First-principles data

Formula & Space group & Functional & Result \\
\hline
Li$_2$C$_5$O$_5$·2H$_2$O & C2/c & r²SCAN+rVV10 & in-plane electron mass 6.2 m₀; electron density-of-states effective mass 7.4 m₀; effective density of states at the conduction band edge at 300 K 5.1e+20 per cm³; E$_{CB2}$ − E$_{CB1}$ 0.13 eV; hole effective mass 3.5 m₀; in-plane hole effective mass m*$_h$,∥ 2.4 m₀ \\
Na$_3$P$_3$O$_9$·6H$_2$O & P$\bar{1}$ & r²SCAN+rVV10 & in-plane electron mass 0.58 m₀; electron density-of-states effective mass 0.56 m₀; effective density of states at the conduction band edge at 300 K 1.1e+19 per cm³; E$_{CB2}$ − E$_{CB1}$ 1.65 eV; effective hole mass for density of states calculations 16 m₀; valence band effective density of states N$_v$ at 300 K 1.7e+21 per cm³ \\
C$_4$H$_5$N$_9$Zn & P2$_1$/c & r²SCAN+rVV10 & in-plane electron mass 6.4 m₀; electron density-of-states effective mass 4.8 m₀; effective density of states at the conduction band edge at 300 K 2.7e+20 per cm³; E$_{CB2}$ − E$_{CB1}$ 0.00 eV; hole effective mass 12 m₀; in-plane hole effective mass m*$_h$,∥ 9.7 m₀ \\
C12H13CdNO6S2 & P21 & r²SCAN+rVV10 & in-plane electron mass 4.7 m₀; electron density-of-states effective mass 5.0 m₀; effective density of states at the conduction band edge at 300 K 2.8e+20 per cm³; E$_{CB2}$ − E$_{CB1}$ 0.14 eV; hole effective mass 3.1 m₀; in-plane hole effective mass m*$_h$,∥ 2.8 m₀ \\
C$_8$H$_{20}$Cl$_4$CuN$_2$O$_4$ & P2$_1$/c & r²SCAN+rVV10 & in-plane electron mass 2.8 m₀; electron density-of-states effective mass 7.9 m₀; effective density of states at the conduction band edge at 300 K 5.6e+20 per cm³; gap to the next-higher conduction band in the same spin channel 0.00 eV; energy of the opposite-spin conduction band minimum above the CBM 2.51 eV; hole effective mass 2.7 m₀ \\
In2TeSe2 & C2/m & r²SCAN+rVV10 & in-plane electron mass 0.19 m₀; electron density-of-states effective mass 0.26 m₀; effective density of states at the conduction band edge at 300 K 3.3e+18 per cm³; E$_{CB2}$ − E$_{CB1}$ 0.43 eV; hole effective mass 0.44 m₀; in-plane hole effective mass m*$_h$,∥ 0.30 m₀ \\
Ni$_2$CoBr$_6$ & C2/m & r²SCAN+U+rVV10 & in-plane electron mass 6.3 m₀; electron density-of-states effective mass 12 m₀; effective density of states at the conduction band edge at 300 K 1.1e+21 per cm³; gap to the next-higher conduction band in the same spin channel 0.00 eV; hole effective mass 2.5 m₀; in-plane hole effective mass m*$_h$,∥ 1.7 m₀ \\